Computed values

Ca2SbI (R-3m, #166); DFT-PBEsol; single-crystal elastic constant C13: 17.21 GPa; single-crystal elastic constant C33: 39.90 GPa; single-crystal elastic constant C44: 15.86 GPa; isotropic Poisson ratio (VRH): 0.258; longitudinal sound velocity vl (polycrystalline): 3.474 km/s; transverse wave speed cT in a polycrystalline solid: 1.985 km/s
MoWFe2Pt4 (P4/mmm, #123), 1/1 superlattice; DFT (r2SCAN); single-crystal elastic constant C13: 169.9 GPa; single-crystal elastic constant C33: 391.0 GPa; single-crystal elastic constant C44: 134.2 GPa; largest atomic spin magnetic moment: 3.291 μ_B; orbital moment m_orb of the most strongly magnetic element: 0.058 μ_B; isotropic Poisson ratio (VRH): 0.279
RhCu (I41/amd, #141); DFT-PBEsol; single-crystal elastic constant C13: 188.0 GPa; single-crystal elastic constant C33: 320.7 GPa; single-crystal elastic constant C44: 116.7 GPa; isotropic Poisson ratio (VRH): 0.339; longitudinal sound velocity vl (polycrystalline): 5.515 km/s; transverse wave speed cT in a polycrystalline solid: 2.720 km/s
BSiPN4 (R3, #146); optPBE-vdW; single-crystal elastic constant C13: 103.2 GPa; single-crystal elastic constant C33: 348.3 GPa; single-crystal elastic constant C44: 35.42 GPa; isotropic Poisson ratio (VRH): 0.314; longitudinal sound velocity vl (polycrystalline): 11.32 km/s; transverse wave speed cT in a polycrystalline solid: 5.894 km/s
SrPb2Te3 (P-3m1, #164); vdW-DF2; single-crystal elastic constant C13: 27.35 GPa; single-crystal elastic constant C33: 54.13 GPa; single-crystal elastic constant C44: 30.96 GPa; isotropic Poisson ratio (VRH): 0.257; longitudinal sound velocity vl (polycrystalline): 3.204 km/s; transverse wave speed cT in a polycrystalline solid: 1.833 km/s
Mg3Cd2ZnSe6 (P3m1); DFT-PBEsol; single-crystal elastic constant C13: 36.29 GPa; single-crystal elastic constant C33: 82.52 GPa; single-crystal elastic constant C44: 13.80 GPa; isotropic Poisson ratio (VRH): 0.359; longitudinal sound velocity vl (polycrystalline): 4.032 km/s; transverse wave speed cT in a polycrystalline solid: 1.893 km/s
HfIr2Cu (P4/mmm, #123); optPBE-vdW; single-crystal elastic constant C13: 179.8 GPa; single-crystal elastic constant C33: 313.0 GPa; single-crystal elastic constant C44: 117.6 GPa; isotropic Poisson ratio (VRH): 0.305; longitudinal sound velocity vl (polycrystalline): 4.562 km/s; transverse wave speed cT in a polycrystalline solid: 2.418 km/s
Fe3Pt4Cu (P4/mmm, #123); DFT (r2SCAN); single-crystal elastic constant C13: 177.4 GPa; single-crystal elastic constant C33: 284.4 GPa; single-crystal elastic constant C44: 101.2 GPa; largest atomic spin magnetic moment: 3.306 μ_B; isotropic Poisson ratio (VRH): 0.332; longitudinal sound velocity vl (polycrystalline): 4.612 km/s
Mg3ZnSe4 (I-42m); DFT-PBEsol; single-crystal elastic constant C13: 44.63 GPa; single-crystal elastic constant C33: 64.42 GPa; single-crystal elastic constant C44: 24.87 GPa; isotropic Poisson ratio (VRH): 0.348; longitudinal sound velocity vl (polycrystalline): 4.455 km/s; transverse wave speed cT in a polycrystalline solid: 2.148 km/s
LiGeBiS3 (P3m1); DFT (r2SCAN); single-crystal elastic constant C13: 23.02 GPa; single-crystal elastic constant C33: 59.80 GPa; single-crystal elastic constant C44: 6.16 GPa; isotropic Poisson ratio (VRH): 0.346
K5AgO2Po (P4/mmm); DFT-PBEsol; single-crystal elastic constant C13: 14.78 GPa; single-crystal elastic constant C33: 47.88 GPa; single-crystal elastic constant C44: 7.55 GPa; isotropic Poisson ratio (VRH): 0.296; longitudinal sound velocity vl (polycrystalline): 3.329 km/s; transverse wave speed cT in a polycrystalline solid: 1.791 km/s
K2MgBr2Cl2 (I4/mmm, #139); DFT-PBEsol; single-crystal elastic constant C13: 11.48 GPa; single-crystal elastic constant C33: 37.95 GPa; single-crystal elastic constant C44: 6.35 GPa; isotropic Poisson ratio (VRH): 0.292; longitudinal sound velocity vl (polycrystalline): 3.608 km/s; transverse wave speed cT in a polycrystalline solid: 1.956 km/s